We ran r2SCAN+rVV10 on Bi2RhMg6 (Immm) and found that its reflectance dip wavelength is 690 nm and its reflectivity at the dip is 34 %.
We ran r2SCAN+rVV10 on Eu4As2O (I4/mmm) and found that its reflectance dip wavelength is 700 nm and its reflectivity at the dip is 23 %.